Computed values

Task: estimate the spin-polarised G0W0@r²SCAN (with r²SCAN+U's spin-orbit coupling added) result for iron cobaltite (#74) (start: r²SCAN).
Answer: exchange splitting of the conduction band edge from G0W0 on top of r2SCAN including spin-orbit coupling 0.16 eV and r2SCAN+G0W0+SOC separation between the conduction band edge and the lowest unoccupied d state 0.00 eV